r2SCAN+rVV10 gives FeCo5Ga2 in I4/mmm a largest atomic moment of 3.03 μB, a magnetisation of 1.39 T, a size of the spin polarisation at Fermi level of 19 % and a lead of parallel spins over the best other order of 22 meV per magnetic atom.
r2SCAN+U predicts that BaCo2F6 in P-31m has a formation energy of -2.96 eV per atom.
r2SCAN with HSE06 band edges predicts that a H interstitial defect in thortveitite (Sc2Si2O7) (in the growth that favours it most) has a formation energy with Fermi level at valence band top (charge +1) of -2.09 eV and a formation energy with Fermi level at valence band top (charge -1) of 6.83 eV.
r2SCAN predicts that a (100)-oriented CaFe2SiP surface in I4mm (3.9 Å film) has a magnetic moment of 0.90 μB per atom.